{"formula": "MgIn₂SnAs₄", "sg": "I-42m", "case": "(110) face", "xc": "r2SCAN+rVV10", "surface energy γ [J m-2]": 0.7}
{"formula": "Li3AlH6", "sg": "R-3", "case": "(11-20) surface, ending in half a plane of Li over 2 H", "xc": "r2SCAN", "surface energy γ [J m-2]": 0.5}
{"formula": "KYTe2", "sg": "R-3m", "case": "(10-14) surface", "xc": "r2SCAN+rVV10", "surface energy γ [J m-2]": 0.4}
{"formula": "Tm2O3", "sg": "Ia-3", "case": "(201) surface, ending in O (out of TmO2) over Tm, TmO (out of TmO2) and 2 O", "xc": "r2SCAN", "surface energy γ [J m-2]": 2.1}
{"formula": "BaNiGa₂", "sg": "R-3m", "case": "(11-20) face, 4.1 Å thin film", "xc": "r2SCAN", "surface energy γ [J m-2]": 0.9}
{"formula": "FeRh₃Al₂", "sg": "P4/mmm", "case": "(101) face, 11.2 Å thin film", "xc": "r2SCAN", "surface energy γ [J m-2]": 2.5}
{"formula": "TaGeSi", "sg": "P3₂12", "case": "(11-20) face", "xc": "r2SCAN", "surface energy γ [J m-2]": 1.9}
{"formula": "rhodium metal (Rh)", "sg": "R-3m", "case": "(0001) face, 4.4 Å thin film", "xc": "r2SCAN", "surface energy γ [J m-2]": 2.2}
{"formula": "NbCu₂", "sg": "P6/mmm", "case": "(11-22) face", "xc": "r2SCAN", "surface energy γ [J m-2]": 2.3}
{"formula": "Ta₃P", "sg": "P4₂/n", "case": "(210) face", "xc": "r2SCAN", "surface energy γ [J m-2]": 2.6}
{"formula": "CaSb₂O₄", "sg": "C2/m", "case": "(401) face, Sb (out of CaSb) termination above O (out of SbO₂), O, SbO (out of SbO₂), Ca (out of CaSb) and O", "xc": "r2SCAN+rVV10", "surface energy γ [J m-2]": 0.4}
{"formula": "Ni₃O₄", "sg": "Cmmm", "case": "(010) face", "xc": "r2SCAN+U", "remark": "may be polar", "surface energy γ [J m-2]": 1.4}